Simulation summary

Formula & Symmetry & Functional & Remark & E$_{ads}$(dissociated H$_2$S, adjacent fragments, r2SCAN) [eV] \\
\hline
α-MgPd$_3$(114) surface & No. 139 & r2SCAN meta-GGA & on (114), S next to Mg and Pd, H to Pd & -1.68 \\